{"compound": "TiZrBa2O6", "space_group": "Pmm2", "method": "MACE-MPA-0 (machine-learned potential)", "volume of the unit cell [Å³]": 145.0, "number of formula units Z": 1}
{"compound": "BiSb3Se6", "space_group": "Pmc21", "method": "r2SCAN+rVV10", "unit-cell volume [Å³]": 557.4, "number of formula units Z": 2}